Task: estimate the RPA result for anglesite (lead(II) sulfate) (geometry optimized with r2SCAN).
Answer: heat of formation -1.57 eV atom⁻¹
Experimentally, PbSO4 (Pnma) has a formation enthalpy of -920 kJ/mol (anglesite, 298 K).

Task: estimate the DFT-r2SCAN result for CaNi4As2 (P42/mnm).
Answer: nearest-neighbour bond length d(Ni–As) 2.37 Å and nearest-neighbour bond length d(Ca–As) 2.87 Å

Task: estimate the DFT-r2SCAN result for CSi2ThV2 (P4/mmm).
Answer: intraband plasma frequency 2.80 eV, RMS Fermi velocity 2.85 ×10⁵ m/s, resistivity–mean free path product (ρλ) 19.9 ×10⁻¹⁶ Ω m², lowest plasma frequency ωp 1.92 eV, largest principal value of ωp 3.15 eV and product of resistivity and electron mean free path along the most favourable axis 15.7 ×10⁻¹⁶ Ω m²

Task: estimate the HSEsol result for a neutral vanadium vacancy defect in a sheet of CdI4V (supercell of 36 atoms).
Answer: CBM depth below vacuum 5.13 eV

Q: What does DFT-r2SCAN give for Li5AlO4 (pentalithium aluminate) (Pmmn)?
A: The electronic contribution to the dielectric constant is 2.66, the ε0 − ε∞ is 4.30, the real part of the refractive index is 1.63, the birefringence is 0.029, the sub-gap reflectivity R is 0.057 and the electronic polarisability is 7.81 Å³ per formula unit.

Task: estimate the DFT-r2SCAN result for Pt5Rh (P4/mmm).
Answer: maximum magnetic moment on an individual atom 0.94 μB, volume magnetization μ0M 0.00 T, Fermi-level spin polarization magnitude 0.00 % and min(E_non-FM) − EFM -6 meV per magnetic atom

Q: What does r2SCAN+rVV10 give for Ge2Se4Si (P2_1/c) (at 300 kelvin)?
A: The κL ∥ a (within one 100 nm grain) is 0.69 W/m-K, the κL ∥ b (within one 100 nm grain) is 0.48 W/m-K and the lattice contribution to the thermal conductivity along c within one grain of size 100 nm is 0.62 W/m-K.

Task: estimate the r2SCAN+rVV10 result for the cubic V3Sb (111)/zircon TbVO4 (100) interface.
Answer: smallest cross-interface atomic separation 1.92 Å and interface dipole -0.742 eV